Formula; Space group; Case; Functional; Result
triclinic BaAs₂Te₂Se₆; No. 2; -; r2SCAN+rVV10 shifted to the HSE06 gap; "refractive index in the long-wavelength limit 3.41; clamped-ion dielectric permittivity ε(∞) 11.7; 589 nm refractive index 4.07; optical birefringence (λ → ∞) 1.044; 589 nm birefringence 1.852; optical absorption edge at 1 μm⁻¹ (direct transitions only) 1.40 eV"
cubic HgCd₃S₄; No. 215; -; r2SCAN and r2SCAN+rVV10; static ε_r 11
CdI2-type MgCl₂; -; CB electrons; r2SCAN + spin-orbit coupling; "600 K Seebeck coefficient when doped to 1e+18 carriers per cubic centimeter -461 μV K⁻¹; 600 K Seebeck coefficient when doped to 1e+19 carriers per cubic centimeter -266 μV K⁻¹; 600 K Seebeck coefficient when doped to 1e+20 carriers per cubic centimeter -102 μV K⁻¹"
monoclinic Cs₆Au₃I₂Br; No. 12; -; r2SCAN+rVV10; "Br 4p electron count per atom (filled states) 5.8; mean energy of the filled bromine 4p states measured from the valence band edge -1.29 eV"